First-principles data

Ta$_{3}$V$_{3}$B$_{8}$ (tantalum vanadium boride) [Cm] / MACE-MPA-0 (machine-learned potential) / unit cell volume (28 atoms) 268.0 Å³
LaCuNiP2 [I-4m2] / PBEsol / cell volume V 157.6 Å³ / number of atoms in the cell 10
NaCa2InBr6 [R3] / PBEsol / unit cell volume (hexagonal axes) 969.7 Å³ / number of atoms in the cell 30
Y$_{3}$SbTe$_{2}$ [P$\bar{3}$m1] / r²SCAN+rVV10 / cell volume V (6 atoms) 175.0 Å³
intermetallic BaPt$_{2}$Cu$_{3}$ [P6/mmm] / HSE06 / volume of the conventional unit cell (Z = 1) 108.9 Å³
boron nitride [F$\bar{4}$3m] / LDA / cell volume (8 atoms) 45.93 Å³
Ta$_{2}$BBr$_{2}$ [P$\bar{3}$m1] / r²SCAN+rVV10 / unit-cell volume (Z = 1) 94.00 Å³
PdTe$_{5}$ (palladium telluride) [P$\bar{3}$m1] / r2SCAN / volume of the unit cell (Z = 1) 172.0 Å³
Au$_{2}$Ag$_{8}$InSb (gold silver indium antimonide) [C2/m] / r2SCAN / cell volume (Z = 2) 439.8 Å³
FeCo$_{5}$B$_{2}$ (iron cobalt boride) [P2$_{1}$] / r2SCAN / volume of the conventional unit cell (16 atoms) 150.2 Å³ / volume per atom 9.390 Å³
SnBiSbTe$_{4}$ [I$\bar{4}$m2] / LDA / volume of the unit cell (14 atoms) 468.4 Å³
SrZnSb2 [Pnma] / r²SCAN+rVV10 / conventional cell volume (Z = 4) 441.6 Å³
HfZrRu2Sn2 [P-4m2] / SCAN+rVV10 / cell volume 124.2 Å³ / number of formula units Z 1
NbGa [Cmmm] / PBEsol / conventional cell volume 64.61 Å³ / number of formula units Z 2
BaSrPBr [R3m] / LAK / cell volume V (hexagonal axes) 424.0 Å³ / number of atoms in the cell 12
RbCdBrCl$_{2}$ [P4/mmm] / r²SCAN+rVV10 / cell volume 146.6 Å³ / number of atoms in the cell 5 / volume per atom 29.33 Å³
intermetallic Cd$_{4}$Zr$_{3}$ScBi$_{4}$ [I$\bar{4}$2m] / PBEsol / volume of the unit cell (24 atoms) 586.1 Å³
HfO2 [P42/nmc] / LDA / unit cell volume 63.12 Å³ / number of atoms in the cell 6
Ba$_{6}$HfTi$_{3}$O$_{14}$ (barium hafnium titanium oxide) [Amm2] / PBEsol / unit cell volume 687.8 Å³ / number of formula units Z 2
ScRhS (scandium rhodium sulfide) [F$\bar{4}$3m] / optB88-vdW / volume of the conventional unit cell (12 atoms) 210.9 Å³
InBSb$_{2}$ [P$\bar{4}$m2] / PET-MAD-S 1.6 (machine-learned potential) / volume of the conventional unit cell 102.2 Å³ / number of formula units Z 1 / volume per atom 25.55 Å³
ordered CdSe$_{0.5}$S$_{0.5}$ [P$\bar{4}$m2] / SCAN / volume of the unit cell 107.4 Å³ / number of atoms in the cell 4
intermetallic Ta$_{12}$Pt$_{2}$AgAl [P2/m] / PBE / cell volume V (Z = 1) 281.9 Å³
Tl$_{2}$SeCl$_{4}$ [P4/mmm] / r²SCAN+rVV10 / conventional cell volume 211.9 Å³ / number of atoms in the cell 7 / volume per atom 30.27 Å³
TiTaN (titanium tantalum nitride) [P4/nmm] / PBEsol / volume of the unit cell 74.52 Å³ / number of atoms in the cell 6
Ag2MnC2O6 [P2_1/c, monoclinic] / PBE+U / unit cell volume (22 atoms) 367.2 Å³
NaLiBi$_{2}$O$_{6}$ (sodium lithium bismuth oxide) [P$\bar{1}$] / r²SCAN+rVV10 / conventional cell volume 270.8 Å³ / number of formula units Z 2
magnesite (magnesium carbonate) [R$\bar{3}$c] / TPSS / conventional cell volume (hexagonal axes, Z = 6) 284.0 Å³
Sr$_{4}$CdSn$_{11}$O$_{16}$ (strontium cadmium tin oxide) [P1] / r2SCAN / volume of the unit cell (32 atoms) 583.0 Å³
K$_{3}$TiS$_{3}$ (potassium titanium sulfide) [C2/m] / r²SCAN+rVV10 / cell volume 789.9 Å³ / number of formula units Z 4
intermetallic Sr$_{2}$AuGa$_{7}$ [P$\bar{4}$m2] / r2SCAN / cell volume V 209.6 Å³ / number of formula units Z 1
Lu$_{2}$MgPo$_{4}$ [P2/m] / r²SCAN+rVV10 / unit cell volume (7 atoms) 230.2 Å³